First-principles data

When MgZn2Al3Sb3Te3 [Cm] is calculated with PET-OMat-S+D3(BJ) (machine-learned potential), the unit cell volume is 706.1 Å³, the number of formula units Z is 2 and the volume per atom is 29.42 Å³.

When TiCoP [Pnma] is calculated with DFT (r2SCAN), the cell volume (12 atoms) is 143.9 Å³ and the volume per atom is 11.99 Å³.

We ran DFT (r2SCAN) on Ge1 Mo1 Si5 W2 [Cm] and found that its unit cell volume (Z = 2) is 246.4 Å³.

We ran WC on Ge1 Sn1 [P-3m1] and found that its unit-cell volume is 117.7 Å³ and its number of formula units Z is 2.

When O6 Re1 Sr1 Te1 [P312] is calculated with SevenNet-0 (machine-learned potential), the volume of the conventional unit cell is 141.1 Å³ and the number of atoms in the cell is 9.

We ran PET-MAD-S 1.6 (machine-learned potential) on Ag1 As2 Au1 Ba2 [Amm2] and found that its unit cell volume is 331.6 Å³ and its number of formula units Z is 2.

When Be1 Cu2 S2 Se2 Sn1 [C2] is calculated with SevenNet-0 (machine-learned potential), the volume of the unit cell is 325.0 Å³ and the number of formula units Z is 2.

We ran DFT (r2SCAN) on Ag7InAl8S16 [I-4] and found that its unit-cell volume is 1394 Å³ and its number of atoms in the cell is 64.

When Hf2ZrO6 [P-3m1] is calculated with DFT (PBEsol), the cell volume (9 atoms) is 96.62 Å³.

When In1 Nb5 Sn1 Ta1 [Pmm2] is calculated with DFT (r2SCAN), the conventional cell volume (8 atoms) is 149.4 Å³.

When Ba1 Pt1 [P6_3/mmc] is calculated with DFT (PBEsol), the unit cell volume is 117.0 Å³ and the number of atoms in the cell is 4.

When NaNb24C12O8 [P-3m1] is calculated with DFT (r2SCAN), the unit cell volume (Z = 1) is 617.4 Å³.

When silver arsenide [P6_3/mmc] is calculated with PET-OMat-S (machine-learned potential), the unit cell volume is 144.7 Å³ and the number of formula units Z is 2.

When Al1 Rh1 Th1 [Pnma] is calculated with DFT (r2SCAN), the cell volume V is 246.8 Å³, the number of formula units Z is 4 and the volume per atom is 20.57 Å³.

When Fe1 Ni19 O20 [C2/c] is calculated with r2SCAN+U, the volume of the conventional unit cell is 1472 Å³ and the number of atoms in the cell is 160.

When Al1 Br6 Ca1 [Fm-3m] is calculated with DFT (r2SCAN), the unit cell volume (32 atoms) is 1216 Å³.